Au1 Cs3 K2 P2 in #166 by HSE → cell volume (hexagonal axes) 844.2 Å³, number of atoms in the cell 24
Ni2 Sn1 in #194 by GGA-PBEsol → cell volume (6 atoms) 80.74 Å³
B1 zinc monoxide by PBE+U → cell volume 80.95 Å³, number of atoms in the cell 8
Pd1 S1 Se1 in #29 by PET-OMAD-S (machine-learned potential) → cell volume 237.9 Å³, number of formula units Z 4, volume per atom 19.83 Å³
As1 In4 N3 in #215 by PET-OMAD-S (machine-learned potential) → cell volume 146.0 Å³, number of atoms in the cell 8, volume per atom 18.25 Å³
Ba2 Mg2 P4 Sr1 in #12 by r2SCAN+rVV10 → cell volume 470.4 Å³, number of formula units Z 2, volume per atom 26.13 Å³
Cu7 O4 Tl1 in #12 by GGA-PBEsol → cell volume (Z = 2) 337.5 Å³
Ag3 Cs1 S4 V1 in #215 by r2SCAN+rVV10 → cell volume 244.9 Å³, number of atoms in the cell 9, volume per atom 27.21 Å³
Ga3 N5 Ti2 in #44 by HSE → cell volume (Z = 2) 233.1 Å³, volume per atom 11.65 Å³
wurtzite BAs in P63mc by revPBE+D3 → cell volume 55.08 Å³, number of atoms in the cell 4, volume per atom 13.77 Å³
P4 Sn1 Tl2 Zn1 in #121 by SOGGA11 → cell volume (Z = 2) 405.0 Å³
Hf1 N2 Nb1 in #59 by GGA-PBEsol → cell volume (Z = 2) 87.14 Å³, volume per atom 10.89 Å³
La2 Pt1 Si3 in #44 by r²SCAN → cell volume (Z = 2) 262.3 Å³
Mn1 Pd5 S1 in #123 by r2SCAN+rVV10 → cell volume (Z = 1) 104.8 Å³
Ca11Pb(O2)6F12 in P1 by r²SCAN → cell volume 481.3 Å³, number of formula units Z 1
C1 N4 Si2 in #41 by non-SCC DFTB (tight binding) → cell volume 331.1 Å³, number of formula units Z 4
K2NaMn2O4 in Fddd by PBE+U → cell volume (Z = 8) 1188 Å³
C2 Ge3 Si5 in #8 by r²SCAN → cell volume 321.4 Å³, number of formula units Z 2, volume per atom 16.07 Å³
Mg3 N1 Te2 in #129 by r2SCAN+rVV10 → cell volume (Z = 12) 1555 Å³
stillwellite-type strontium borophosphate by r²SCAN → cell volume 278.4 Å³, number of atoms in the cell 24
Cr1 N4 Ru1 Ti2 in #187 by r2SCAN-L → cell volume 75.49 Å³, number of formula units Z 1
Cd1 Mg1 Te2 in #160 by vdW-DF-cx → cell volume (hexagonal axes) 830.2 Å³, number of formula units Z 6
ZnScAlO4 in R3m by r²SCAN → cell volume (hexagonal axes, 21 atoms) 226.4 Å³, volume per atom 10.78 Å³
Mo1 S4 Zr1 in #6 by SCAN+rVV10 → cell volume (6 atoms) 119.7 Å³
As2 Au1 In1 in #10 by r²SCAN → cell volume (4 atoms) 89.66 Å³
Cu3 O6 Pt1 in #146 by r²SCAN → cell volume (hexagonal axes, Z = 3) 300.0 Å³, volume per atom 10.00 Å³
Hf3 O1 Pb1 in #63 by r²SCAN → cell volume 361.0 Å³, number of atoms in the cell 20, volume per atom 18.05 Å³
Na2MgCd3Al2Te8 in P1 by HSE → cell volume (16 atoms) 558.2 Å³
SrLaI4 in C2/c by r2SCAN+rVV10 → cell volume (Z = 4) 931.4 Å³, volume per atom 38.81 Å³
Ga in C2/c by GGA-PBE → cell volume (4 atoms) 76.70 Å³
β-lithium orthophosphate by r²SCAN → cell volume (16 atoms) 153.3 Å³
Al2 Lu4 Pd1 Pt1 in #25 by PET-OMat-S (machine-learned potential) → cell volume (8 atoms) 175.9 Å³, volume per atom 21.99 Å³